Calculated properties

Compound	Symmetry	Case	Functional	Remark	Result
SrNi2F8	I422, No. 97	-	PBE+U	-	lattice constant a 5.363 Å; lattice parameter c 11.28 Å
Ti4Mo3Ga	Pmmm, No. 47	-	r²SCAN	-	reflectance at 450 nm 54 %; reflectance at 550 nm 58 %; reflectance at 633 nm 60 %; reflectance at 650 nm 60 %
Ta4Nb5Mo	P4/mmm, No. 123	-	r²SCAN	-	hyperbolic bandwidth 0.00 eV; average interband ε₂ between 800 and 2500 nm 15
Ba2Bi	I4/mmm, No. 139	substitutional Pb on the Bi site (Pb_Bi), 1 in 10	BEEF-vdW	doubtful: the average over energy may be far from the value at the Fermi level itself, and can even change the other way	density of states within about 0.4 eV of the Fermi energy 0.534 states/eV per atom
Hf6IrTe2	P-62m	-	r²SCAN	-	main component Vzz of the EFG tensor at Te -9.08 ×10²¹ V/m²; ηQ(Te) 0.00
Cu4MnCl6F	F-43m	-	r2SCAN+U	-	bulk modulus B 45 GPa
RhPt5	C2/m, No. 12	no spin	r²SCAN	-	shear modulus G 71.7 GPa; Young modulus 198 GPa
trirutile MgSb2O6(100)/tetragonal ThOS(001) stack	-	-	r2SCAN+rVV10	-	work of separation per unit area 0.77 J/m^2; shortest distance across the interface 2.17 Å; interface dipole Δ 0.81 eV